DFT-r2SCAN predicts that V5Cu in Cmmm, No. 65 has a Fermi-level DOS projected onto V 3d orbitals (per eV per V atom) of 0.91 and a Fermi-level DOS projected onto Cu 3d orbitals (per eV per Cu atom) of 0.17. DFT-r2SCAN predicts that VPd6Cu2 in C2/m, No. 12 has a Fermi-level DOS projected onto V 3d orbitals (per eV per V atom) of 1.57, a Fermi-level DOS projected onto Pd 4d orbitals (per eV per Pd atom) of 0.53 and a Fermi-level DOS projected onto Cu 3d orbitals (per eV per Cu atom) of 0.15. DFT-r2SCAN gives LaZn2Al in Cmcm, No. 63 a Fermi-level DOS projected onto La 5d orbitals (per eV per La atom) of 0.59, a Fermi-level DOS projected onto La 4f orbitals (per eV per La atom) of 0.054, a Fermi-level DOS projected onto Zn 3d orbitals (per eV per Zn atom) of 0.006 and a Fermi-level DOS projected onto Al 3p orbitals (per eV per Al atom) of 0.18. DFT-r2SCAN predicts that MgAuAl2 in Cmcm, No. 63 has a Fermi-level DOS projected onto Au 5d orbitals (per eV per Au atom) of 0.066 and a Fermi-level DOS projected onto Al 3p orbitals (per eV per Al atom) of 0.35.